crystal  space group  theory  result
NaVO2  C2/m  DFT-PBE  volume of the unit cell (8 atoms) 83.54 Å³; volume per atom 10.44 Å³
CrB  P63/mmc  DFT-PBEsol  volume of the unit cell 35.67 Å³; number of atoms in the cell 4